Computed values

crystal & space group & method & result \\
\hline
AlZnAg3Mg & Cmcm, no. 63 & DFT (r2SCAN) & absorption cross section per particle volume (C_abs/V) for a small sphere immersed in water, 400 to 700 nm 14 μm²/μm³; absorption cross section per particle volume (C_abs/V) for a small sphere immersed in water, 700 to 1350 nm 3.5 μm²/μm³ \\
Na3NiAsO7C & P21/m, no. 11 & hybrid DFT (HSE06) & calculated smallest direct band-gap energy Eg,dir 5.23 eV; ρ_calc 3.44 g/cc; decomposition energy ΔEd (compound minus competing phases) -23 meV atom⁻¹ \\
Co3CaB2 & P6/mmm, no. 191 & DFT (r2SCAN) & interband part of Im ε(ω) at a photon energy of 0.5 eV 54; interband part of Im ε(ω) at a photon energy of 0.75 eV 28; interband part of Im ε(ω) at a photon energy of 1 eV 15; interband part of Im ε(ω) at a photon energy of 1.25 eV 25; interband part of Im ε(ω) at a photon energy of 1.5 eV 20; interband part of Im ε(ω) at a photon energy of 2 eV 14 \\
GaAgGeSe4 (100) & I-4, no. 82 & r²SCAN+rVV10 & surface energy 0.72 J/m2 \\